PBEsol run on cubic NbTaBa2O6 (space group Fm-3m) finished: volume of the conventional unit cell = 540.7 Å³, number of formula units Z = 4
r2SCAN run on tetragonal InCu2BSe4 (space group I-4) finished: volume of the conventional unit cell (Z = 2) = 329.0 Å³
r2SCAN run on Nb2MoB2 (space group P4/mbm) finished: volume of the conventional unit cell (10 atoms) = 122.2 Å³
PBE run on monoclinic Co3TiHfGeSi3 (space group Pm) finished: volume of the conventional unit cell = 122.6 Å³, number of formula units Z = 1
r2SCAN run on NaMn2F6 (space group Pmn21) finished: volume of the conventional unit cell (Z = 2) = 234.0 Å³, volume per atom = 13.00 Å³
r2SCAN run on PdCu2 (space group I4/mmm) finished: volume of the conventional unit cell = 75.80 Å³, number of formula units Z = 2
PBEsol run on trigonal MoW4Nb (space group P3m1) finished: volume of the conventional unit cell = 95.20 Å³, number of atoms in the cell = 6, volume per atom = 15.87 Å³
r²SCAN+rVV10 run on monoclinic CeCaLi2Te4 (space group P2/m) finished: volume of the conventional unit cell (8 atoms) = 233.4 Å³, volume per atom = 29.18 Å³